First-principles data

According to r²SCAN+D3(BJ), a B substitutional on Zn (site 4 of 4) in MgZn4S3Te2 (#160) (B doping level: 25%) has a computed gap between filled and empty levels of 0.000 eV. According to PBEsol, a Bi substitutional on Se (next to 3 Cd and 1 Zn) in Cd3Zn5S5Se3 (#6) (1/6 substitution) has a computed gap between filled and empty levels of 0.000 eV. According to HSE06, a Pt substitutional on Ru in FeSi-type RuSi (1/16 substitution) (remark: doubtful: a hybrid seldom loses a moment, so this one has probably kept a false state from its start) has a computed gap between filled and empty levels of 0.000 eV, a net spin moment of the cell of 0.000 μB and a largest spin moment on one atom of 0.000 μB. At the HSE06 level, Cd substituting for Hg (site 5 of 5) in Hg5SeTe4 (Cm) (1 in 15) shows a computed gap between filled and empty levels of 0.083 eV.